First-principles data

Compound & Space group & Case & Method & Width of the defect's emission band at half its height, at 300 K [eV] & Defect's Huang-Rhys factor \\
\hline
MgAs$_2$ & No. 98 & Mn$_{\mathrm{As}}$ & the study of a defect (r2SCAN, along one configuration coordinate) & 0.31 & 16.9 \\
8-manganese tetraphosphide & No. 15 & Fe$_{\mathrm{Mn}}$ & the study of a defect (r2SCAN, along one configuration coordinate) & 0.34 & 12.0 \\